Simulation summary

r²SCAN+rVV10 run on monoclinic Rb₂MgSiS₄ (C2, monoclinic) finished: volume of the conventional unit cell = 447.7 Å³, number of formula units Z = 2, volume per atom = 27.98 Å³
HSE06 run on cubic Rb₂CsIrO₆ (Fm3̄m, cubic) finished: volume of the conventional unit cell (Z = 4) = 826.1 Å³
rigid-ion Morse (force field) run on rutile-type SiO₂ finished: volume of the conventional unit cell (Z = 2) = 50.12 Å³
MS2 run on cubic TaNbMoRh (F4̄3m, cubic) finished: volume of the conventional unit cell (16 atoms) = 257.1 Å³
r²SCAN+rVV10 run on KOsO3 (R-3) finished: volume of the conventional unit cell (hexagonal axes, Z = 6) = 438.3 Å³, volume per atom = 14.61 Å³
PET-MAD-S 1.6 (machine-learned potential) run on monoclinic Lu₃InN₄ (C2/c, monoclinic) finished: volume of the conventional unit cell = 415.8 Å³, number of formula units Z = 4
r2SCAN run on orthorhombic Zr₆WRh₅ (Immm, orthorhombic) finished: volume of the conventional unit cell (24 atoms) = 426.7 Å³, volume per atom = 17.78 Å³
r²SCAN+rVV10 run on orthorhombic Sr₄SbS₂ (Cmcm, orthorhombic) finished: volume of the conventional unit cell (28 atoms) = 906.1 Å³
PET-OMAD-S (machine-learned potential) run on cubic CaZnAl₄ (F4̄3m, cubic) finished: volume of the conventional unit cell = 461.3 Å³, number of formula units Z = 4, volume per atom = 19.22 Å³
r2SCAN run on Ti2Mo2C3 (R3m) finished: volume of the conventional unit cell (hexagonal axes) = 239.2 Å³, number of atoms in the cell = 21, volume per atom = 11.39 Å³
r2SCAN run on tetragonal NaCu₅Cd₂Ga₄ (P4/mbm, tetragonal) finished: volume of the conventional unit cell (24 atoms) = 374.9 Å³
SCAN run on tetragonal TlInTe₅ (I4̄, tetragonal) finished: volume of the conventional unit cell = 499.2 Å³, number of formula units Z = 2, volume per atom = 35.66 Å³
TM run on K2SO4 (I4/mmm) finished: volume of the conventional unit cell = 176.3 Å³, number of formula units Z = 2, volume per atom = 12.59 Å³
GFN1-xTB (tight binding) run on orthorhombic PbSiGe₆ (Amm2, orthorhombic) finished: volume of the conventional unit cell = 416.7 Å³, number of atoms in the cell = 16
r2SCAN run on monoclinic Bi₇Ir₃O₁₈ (Cm, monoclinic) finished: volume of the conventional unit cell (112 atoms) = 1562 Å³, volume per atom = 13.95 Å³
PET-MAD-S 1.6 (machine-learned potential) run on monoclinic Li₃Cd₃Ag₆Sn₄ (Cm, monoclinic) finished: volume of the conventional unit cell (Z = 2) = 620.4 Å³